Calculated properties

PBEsol+D3 predicts that iodine(I) bromide [P21/c, no. 14] has a unit cell volume (Z = 8) of 529.3 Å³.
GFN1-xTB (tight binding) predicts that In2Ga2P3As [Cmm2, no. 35] has a unit cell volume of 387.3 Å³ and a number of formula units Z of 2.
r²SCAN+rVV10 gives GdAg7ZnSn3Te4Se8 [P1, no. 1] a unit cell volume (24 atoms) of 696.7 Å³.
PET-OMat-S (machine-learned potential) predicts that TiBiS2 [P-6m2, no. 187] has a unit cell volume (4 atoms) of 87.93 Å³.
r²SCAN+U predicts that PbMn2O3 [C2/c, no. 15] has a unit cell volume of 832.8 Å³ and a number of atoms in the cell of 48.
PBE+D3(BJ) predicts that SeS5 [C2, no. 5] has a cell volume (12 atoms) of 286.1 Å³.
HSE06 predicts that RbKCdO2 [I4mm, no. 107] has a cell volume V (Z = 2) of 236.4 Å³ and a volume per atom of 23.64 Å³.
N12 predicts that WV2CrN4 [Cmmm, no. 65] has a unit cell volume of 140.3 Å³ and a number of atoms in the cell of 16.